DFT results

Compound; Symmetry; Functional; Total spin moment [μB/formula unit]
Rb2AsI5; No. 107; r²SCAN+rVV10; 0.00